the study of adsorption in HSE06+D4 (starting from r²SCAN's structures) predicts that CsZn4As3 (001) (P4/mmm, tetragonal) has an adsorption energy E_ads of CO calculated using HSE06 with the D4 dispersion correction of -0.23 eV.